Simulation summary

Within HSE06 with spin–orbit coupling, holes in HgSO4 (space group Pmn21) is found to have a Seebeck coefficient at 300 K and a carrier concentration of 1e+18 cm⁻³ of 696 μV K⁻¹, a Seebeck coefficient at 300 K and a carrier concentration of 1e+19 cm⁻³ of 498 μV K⁻¹, a Seebeck coefficient at 300 K and a carrier concentration of 1e+20 cm⁻³ of 302 μV K⁻¹ and a Seebeck coefficient at 300 K and a carrier concentration of 1e+21 cm⁻³ of 122 μV K⁻¹.
CaMg30NbO32 (space group P4/mmm) was studied in r²SCAN shifted to the HSE06 gap, where its real part of the refractive index at 589 nm with the electric field perpendicular to c equals 1.76 and its refractive index along the c axis at 589 nm equals 1.79.
Within HSE06 with spin–orbit coupling, BiSb₃Te₆ (space group Cm) is found to have an intrinsic thermopower along the third most conductive direction at 300 K of 282 μV K⁻¹, an intrinsic thermopower along the third most conductive direction at 600 K of 245 μV K⁻¹ and an intrinsic thermopower along the third most conductive direction at 900 K of 198 μV K⁻¹.
La₂Pd₄Si₃P (space group P4mm) was studied in r2SCAN, where its per-atom electron population of the occupied Si(3p) states equals 2.8, its occupied Si 3p band center relative to the Fermi level equals -3.38 eV, its per-atom electron population of the occupied P(3p) states equals 3.6 and its occupied P 3p band center relative to the Fermi level equals -4.04 eV.
Within r²SCAN with HSE06 band edges, O vacancy in Lu4Hf3O12 (space group P-1) (site 2i at 0.17 0.43 0.57) (remark: further charges may be stable) is found to have a zero-phonon transition energy for hole capture by the q = +1 defect of 3.80 eV, a relaxation energy for hole capture in charge state +1 of 1.30 eV, a mean phonon energy ħω for hole capture at q = +1 of 47 meV, a lower bound on the Huang–Rhys factor S for hole capture in charge state +1 of 27.8, a classical NMP hole-capture barrier (initial charge state +1) of 1.19 eV and a luminescence band maximum for radiative capture of a hole by the defect with charge +1 of 2.49 eV.
Within MACE-MPA-0 (machine-learned potential), InGa6N4As3 (space group R3m) (-0.5% biaxial strain in the (0001) plane) is found to have a volume per atom of 17 Å³ per atom.
Sr₄Ge₃O₁₀ (space group I4/mmm) was studied in a fit to the RPA's screening (on r²SCAN's bands), where its range-separation parameter μ equals 1.46 Å⁻¹.
Within PBEsol, Cs2KZrOH5 (space group I4mm) (+1% uniaxial strain along [100]) is found to have an E(ε) − E(0) of 0.188 meV atom⁻¹ and an applied uniaxial stress (σ > 0 for tension) of 0.302 GPa.
Zn₂ScSn (space group P4/mmm) was studied in PBEsol, where its bulk elastic modulus equals 84 GPa.
Within r2SCAN, TiTaMn₂Ir₂Al₂ (space group P-4m2) is found to have a spin contribution to the total magnetic moment with SOC of 1.00 μB per formula unit.
Within r2SCAN, Sc2Co2In (space group Immm) is found to have a maximum spin moment within an atomic sphere of 1.04 Bohr magnetons.
Within r2SCAN, Ca2Mg6Zn (space group C2/m) is found to have a CIELAB lightness of 90, an a* value of 1, a colour coordinate b* of 2 and a metric chroma C*_ab of 3.
Within r²SCAN with HSE06 band edges, silicon-site aluminum (Al_Si) in BaCa₂MgSi₂O₈ (space group P-3) (at the chemical potential limit most favorable to the defect) is found to have a formation energy (E_F = E_g/2) of -0.26 eV.
Y₅ScSe₆ (space group C2/m) was studied in r2SCAN, where its free-carrier plasma energy without interband screening equals 5.61 eV, its lowest principal unscreened plasma frequency equals 5.44 eV, its energy of the lowest-lying plasmon equals 2.74 eV, its above-plasmon transparency window width equals 0.00 eV, its LSPR quality factor −ε′/ε″ (λ = 633 nm) equals 2.1 and its percentage of solar radiation absorbed by an opaque slab equals 31 %.
Rb3ScSb2 (space group Ibam) was studied in r²SCAN+rVV10, where its scandium electric field gradient (V_zz) equals -1.96 ×10²¹ V/m², its quadrupole asymmetry parameter for scandium equals 0.37, its size of the Sc NMR quadrupolar coupling C_Q equals 10.4 MHz, its highest ν_NQR(Sc) equals 2.20 MHz, its antimony electric field gradient (V_zz) equals 5.85 ×10²¹ V/m² and its quadrupole asymmetry parameter for antimony equals 0.30.
Within r2SCAN, LaAsO₄ (space group I4₁/amd) is found to have an electron eff. mass (ab plane) of 0.68 m₀ and an electron effective mass m_e* along the c direction of 0.54 m₀.